Calculated properties

* YCuGa [P-6m2, No. 187]: DFT-r2SCAN average partial charge on yttrium by Bader partitioning 1.68 e, average partial charge on copper by Bader partitioning -0.82 e, average partial charge on gallium by Bader partitioning -0.87 e
* POCl3 [Pnma, No. 62]: r²SCAN+rVV10 average partial charge on phosphorus by Bader partitioning 3.20 e, average partial charge on oxygen by Bader partitioning -1.45 e, average partial charge on chlorine by Bader partitioning -0.59 e
* Mn2BiTe [P-6m2, No. 187]: DFT-r2SCAN average partial charge on manganese by Bader partitioning 0.83 e, average partial charge on bismuth by Bader partitioning -0.69 e, average partial charge on tellurium by Bader partitioning -0.98 e
* Zr2Ir2Au [P4/mbm, No. 127]: DFT-r2SCAN average partial charge on zirconium by Bader partitioning 1.77 e, average partial charge on iridium by Bader partitioning -1.47 e, average partial charge on gold by Bader partitioning -0.60 e
* CsAgAl2Br8 [P-3, No. 147]: r²SCAN+rVV10 average partial charge on cesium by Bader partitioning 0.87 e, average partial charge on silver by Bader partitioning 0.56 e, average partial charge on aluminum by Bader partitioning 2.36 e, average partial charge on bromine by Bader partitioning -0.77 e
* Cs2CaThTe4 [P2/m, No. 10]: r²SCAN+rVV10 average partial charge on cesium by Bader partitioning 0.76 e, average partial charge on calcium by Bader partitioning 1.48 e, average partial charge on thorium by Bader partitioning 2.08 e, average partial charge on tellurium by Bader partitioning -1.27 e
* LiIO2F2 [Cmcm, No. 63]: DFT-r2SCAN average partial charge on lithium by Bader partitioning 0.93 e, average partial charge on iodine by Bader partitioning 2.85 e, average partial charge on oxygen by Bader partitioning -1.15 e, average partial charge on fluorine by Bader partitioning -0.74 e
* Sc2GaAl [P4/mmm]: DFT-r2SCAN average partial charge on scandium by Bader partitioning 1.32 e, average partial charge on gallium by Bader partitioning -1.41 e, average partial charge on aluminum by Bader partitioning -1.24 e
* Cs3SrSn2Br9 [P-3m1, No. 164]: r²SCAN+rVV10 average partial charge on cesium by Bader partitioning 0.89 e, average partial charge on strontium by Bader partitioning 1.55 e, average partial charge on tin by Bader partitioning 1.21 e, average partial charge on bromine by Bader partitioning -0.74 e
* PdPt2AgB [P4/mmm, No. 123]: DFT-r2SCAN average partial charge on palladium by Bader partitioning 0.04 e, average partial charge on platinum by Bader partitioning -0.28 e, average partial charge on silver by Bader partitioning 0.27 e, average partial charge on boron by Bader partitioning 0.25 e
* KAgThS3 [Cmcm]: r²SCAN+rVV10 average partial charge on potassium by Bader partitioning 0.84 e, average partial charge on silver by Bader partitioning 0.24 e, average partial charge on thorium by Bader partitioning 2.33 e, average partial charge on sulfur by Bader partitioning -1.14 e
* Pt2Ag2B [P4/mbm, No. 127]: DFT-r2SCAN average partial charge on platinum by Bader partitioning -0.43 e, average partial charge on silver by Bader partitioning 0.22 e, average partial charge on boron by Bader partitioning 0.42 e
* Ba6PTe2Br3 [C2/m, No. 12]: r²SCAN+rVV10 average partial charge on barium by Bader partitioning 1.30 e, average partial charge on phosphorus by Bader partitioning -2.00 e, average partial charge on tellurium by Bader partitioning -1.49 e, average partial charge on bromine by Bader partitioning -0.93 e
* Mg2MnTaO6 [P2_1/m, No. 11]: r²SCAN+U average partial charge on magnesium by Bader partitioning 1.77 e, average partial charge on manganese by Bader partitioning 1.85 e, average partial charge on tantalum by Bader partitioning 3.00 e, average partial charge on oxygen by Bader partitioning -1.40 e
* Ca3Ni6GaB2 [R-3m, No. 166]: DFT-r2SCAN average partial charge on calcium by Bader partitioning 1.29 e, average partial charge on nickel by Bader partitioning -0.44 e, average partial charge on gallium by Bader partitioning -0.56 e, average partial charge on boron by Bader partitioning -0.33 e
* Y3RuBi [P2_1/m, No. 11]: r²SCAN+rVV10 average partial charge on yttrium by Bader partitioning 1.35 e, average partial charge on ruthenium by Bader partitioning -2.10 e, average partial charge on bismuth by Bader partitioning -1.94 e
* Na2YScS4 [P2/m, No. 10]: DFT-r2SCAN average partial charge on sodium by Bader partitioning 0.87 e, average partial charge on yttrium by Bader partitioning 2.02 e, average partial charge on scandium by Bader partitioning 1.90 e, average partial charge on sulfur by Bader partitioning -1.41 e
* Li2PuI6 [P-31m, No. 162]: r²SCAN+rVV10 average partial charge on lithium by Bader partitioning 0.91 e, average partial charge on plutonium by Bader partitioning 1.83 e, average partial charge on iodine by Bader partitioning -0.61 e
* Ti2IrPdCu2Al2 [P-4m2, No. 115]: DFT-r2SCAN average partial charge on titanium by Bader partitioning 1.47 e, average partial charge on iridium by Bader partitioning -2.84 e, average partial charge on palladium by Bader partitioning -2.04 e, average partial charge on copper by Bader partitioning -0.67 e, average partial charge on aluminum by Bader partitioning 1.64 e
* YRh2Bi2 [Pmmn, No. 59]: DFT-r2SCAN average partial charge on yttrium by Bader partitioning 1.66 e, average partial charge on rhodium by Bader partitioning -0.88 e, average partial charge on bismuth by Bader partitioning 0.06 e
* La2ZrTe5 [Pnma, No. 62]: r²SCAN+rVV10 average partial charge on lanthanum by Bader partitioning 1.71 e, average partial charge on zirconium by Bader partitioning 1.78 e, average partial charge on tellurium by Bader partitioning -1.04 e
* Mg2Te3 [C2/c]: r²SCAN+rVV10 average partial charge on magnesium by Bader partitioning 1.62 e, average partial charge on tellurium by Bader partitioning -1.08 e
* Fr4Pb3Cl10 [I4/mmm, No. 139]: r²SCAN+rVV10 average partial charge on francium by Bader partitioning 0.90 e, average partial charge on lead by Bader partitioning 1.31 e, average partial charge on chlorine by Bader partitioning -0.75 e
* Ba2Au4ZnSn3 [P-4m2, No. 115]: DFT-r2SCAN average partial charge on barium by Bader partitioning 1.32 e, average partial charge on gold by Bader partitioning -0.97 e, average partial charge on zinc by Bader partitioning 0.32 e, average partial charge on tin by Bader partitioning 0.31 e